Simulation summary

Y4N2SeS2 in C2/m by r2SCAN → volume 21.9 Å³ per atom
La2PdCuGe2 in P-6m2 by r2SCAN → interband ε2 (0.5 eV) 24, interband ε2 (0.75 eV) 43, interband ε2 (1 eV) 41, interband ε2 (1.25 eV) 30, interband ε2 (1.5 eV) 17, interband ε2 (2 eV) 8.6
monoclinic hafnium oxide, O-site S complexed with Hf-site Lu (S_O–Lu_Hf) by r2SCAN (remark: a level of Lu_Hf–S_O may be missing) → binding energy (positive if they attract) (Lu_Hf(-1) + S_O(+4) → Lu_Hf–S_O(+3)) 1.25 eV, binding energy (positive if they attract) (Lu_Hf(-1) + S_O(+2) → Lu_Hf–S_O(+1)) 0.73 eV, binding energy (positive if they attract) (Lu_Hf(-1) + S_O(0) → Lu_Hf–S_O(-1)) 0.17 eV
Ba3As2S8 in P-3m1, (0001) in-plane biaxial strain of +0.75% by r2SCAN → volume 27.4 Å³ per atom